Simulation summary

| compound | space group | system | method | remark | result |
|---|---|---|---|---|---|
| HgGa2O4 | Fd-3m | - | HSE06 hybrid DFT | - | formation energy -1.44 eV/atom |
| ScPdGa4 | Cmcm | - | r2SCAN meta-GGA | - | interband ε2 (3 eV) 18; interband ε2 (5 eV) 6.6 |
| V4Co5P5 | I-4 | - | GGA-PBEsol | - | mean electron effective mass 0.86 m_e |
| Ba2YPtO6 | Fm-3m | - | r2SCAN meta-GGA | - | absorption of a small sphere in water (400 to 700 nm) 2.7 μm²/μm³; absorption of a small sphere in water (700 to 1350 nm) 3.3 μm²/μm³ |
| BeHg2Se3 | Cmc21 | - | HSE06 hybrid DFT | - | highest zone-centre vibration of the computed cell 481.2 cm⁻¹ |
| calcium hafnate (CaHfO3) | Cmcm | - | DD-r2SCANH | - | theoretical band gap 5.82 eV |
| CdZnS2 | Pmc2_1 | hole carriers | r2SCAN + SOC | - | highest power factor over relaxation time (300 K) 10 ×10¹⁰ W/(m K² s); highest power factor over relaxation time (600 K) 31 ×10¹⁰ W/(m K² s); highest power factor over relaxation time (900 K) 54 ×10¹⁰ W/(m K² s) |
| In6GaAlP8 | R3m | V_In (q = 0) center (site 2 of 6), calculated in a cell of 48 atoms | r2SCAN meta-GGA | - | theoretical gap between filled and empty levels 0.000 eV |
| La2Pd4As3Te | P-4m2 | - | r2SCAN meta-GGA | - | wavelength (dip in reflectance) 560 nm; reflectance (dip in reflectance) 43 % |
| Pb2Hg4O(NO3)6 | Fd-3m | - | r2SCAN meta-GGA | - | vibrational free energy (50 K) 86 meV/atom; vibrational free energy (100 K) 82 meV/atom; vibrational free energy (200 K) 64 meV/atom; vibrational free energy (298 K) 39 meV/atom; vibrational free energy (600 K) -70 meV/atom; vibrational free energy (1000 K) -265 meV/atom |
| CoNi3Si8 | Pm-3m | isolated Ga impurity | r2SCAN meta-GGA | it replaces Si | heat of solution at saturation -0.11 eV; change of volume 2.3 Å³ per solute atom |
| Ba3CaMg2 | P4/mmm | - | r2SCAN meta-GGA | - | cohesive energy 1.96 eV/atom; density 3.00 g/cm³ |
| MnIr4Ga3 | Pmmm | - | r2SCAN meta-GGA | - | elastic constant (C11) 351 GPa; elastic constant (C12) 183 GPa; elastic constant (C13) 189 GPa; elastic constant (C22) 375 GPa; elastic constant (C23) 153 GPa; elastic constant (C33) 382 GPa |
| AgHgSbSe2 | P2_1/m | - | r2SCAN + SOC | The undoped crystal's own electrons and holes change the coefficient by 10 μV/K or more up to 10¹⁸ per cm³ at 300 K, up to 10¹⁹ at 600 K and up to 10²⁰ at 900 K, and the second set's often at heavier doping and lower temperature too. Those values, of which some even have their sign reversed, hang on the gap, and on giving electrons and holes the same relaxation time. r2SCAN usually makes a gap too narrow. HSE06 gives these bands a gap of 0.33 eV | undoped conductivity over relaxation time (best conducting, 300 K) 0.047 ×10¹⁸ per Ω m s; undoped conductivity over relaxation time (best conducting, 600 K) 1.8 ×10¹⁸ per Ω m s; undoped conductivity over relaxation time (best conducting, 900 K) 8.3 ×10¹⁸ per Ω m s; undoped conductivity over relaxation time (second, 300 K) 0.040 ×10¹⁸ per Ω m s; undoped conductivity over relaxation time (second, 600 K) 1.0 ×10¹⁸ per Ω m s; undoped conductivity over relaxation time (second, 900 K) 3.7 ×10¹⁸ per Ω m s |
| Cd2NpMoO8 | Cmmm | - | r2SCAN+U | - | mean Bader charge (Cd) 1.42 e; mean Bader charge (Np) 2.85 e; mean Bader charge (Mo) 2.90 e; mean Bader charge (O) -1.07 e |
| Pd5Au2Te | I4/mmm | - | r2SCAN meta-GGA | - | resistivity times mean free path along worst axis 11.8 ×10⁻¹⁶ Ω m² |
| Ca3SeS2 | P-3m1 | (10-11) surface, ending in half a plane of Ca over S, Ca and Se, from the bulk band edges | r2SCAN meta-GGA | - | surface ionization energy 4.56 eV |
| Nb3MoV8 | P-4m2 | - | DFT-LDA | - | density of states within about 0.4 eV of the Fermi level 1.184 states/eV per atom |
| B-niobium pentoxide | C2/c | In_Nb center | r2SCAN with HSE06 band edges | further charges may be stable | emission width at 300 K (electron capture at charge -1) 0.71 eV |
| K3Ag2CdBr9 | P-3m1 | - | r2SCAN+rVV10 | - | nearest neighbours (Ag–Br) 2.65 Å; nearest neighbours (Cd–Br) 2.70 Å; nearest neighbours (K–Br) 3.77 Å |
| Ni4CuAl3 | Pmmm | - | SevenNet-0 (machine-learned potential) | - | lowest optical phonon at the zone centre (negative if imaginary) 70.39 cm⁻¹ |
| tantalum phosphide (TaP) | I4_1md | - | GGA-PBEsol | - | volume 15.4 Å³/atom |
| ZnGaNO | Pca2_1 | As_N center, substituted fraction x = 1/8 | r2SCAN meta-GGA | - | theoretical widest gap near the Fermi level 1.328 eV; theoretical gap between filled and empty levels 1.328 eV |
| Hf2Ti3C4 | C2/m | - | r2SCAN, from the optical spectrum | - | plasma energy of the free electrons 3.53 eV |
| ScCrTaO6 | P4_2nm | - | r2SCAN+U shifted to the HSE06 gap | - | theoretical onset above band gap 0.01 eV; onset of direct absorption at 10 per μm 2.15 eV; direct absorption at 589 nm 8.0 per μm; efficiency of an ideal solar cell 0.5 μm thick by direct absorption 28.0 % |
| BaPtAl6 | P4/mmm | - | PET-OMAD-S (machine-learned potential) | - | elastic constant C44 45.37 GPa; Poisson's ratio (Hill average) 0.258; longitudinal speed of sound in a polycrystal 4.988 km/s; transverse speed of sound in a polycrystal 2.849 km/s; elastic Debye temperature 345.1 K |
| Hf2Sn2Se3S5 | Cm | - | HSE06+D3(BJ) | - | theoretical band gap 1.52 eV |
| Sc3GaO6 | Cmc2_1 | - | r2SCAN meta-GGA | - | mean on site force constant (Sc) 240 N/m; mean on site force constant (Ga) 382 N/m; mean on site force constant (O) 213 N/m |
| DyFe4Si2 | Pnnm | - | r2SCAN meta-GGA | - | elastic constant (C44) 59.6 GPa; elastic constant (C55) 117 GPa; elastic constant (C66) 90.5 GPa |
| TiV3C2 | P3m1 | - | HSE06 hybrid DFT | - | lowest optical phonon at the zone centre (negative if imaginary) -281.4 cm⁻¹ |
| Pr3CCl5 | C2/c | - | r2SCAN+rVV10 | - | elastic constant (C11) 78.2 GPa; elastic constant (C12) 22.4 GPa; elastic constant (C13) 16.7 GPa; elastic constant (C22) 60.6 GPa; elastic constant (C23) 33.6 GPa; elastic constant (C33) 65.3 GPa |
| TlSr2YCu2O7 | P4/mmm | - | r2SCAN meta-GGA | - | shear modulus 67.2 GPa; Young's modulus 172 GPa; Poisson ratio 0.28; density 6.82 g/cm³; hydrostatic bulk modulus 130 GPa; universal anisotropy index 0.30 |